Computed values

| formula | space group | functional | unit cell volume (Z = 1) [Å³] |
|---|---|---|---|
| Ba₈Ti₃Nb₄O₂₄ (barium titanium niobium oxide) | P3̄m1 | HSE | 530.8 |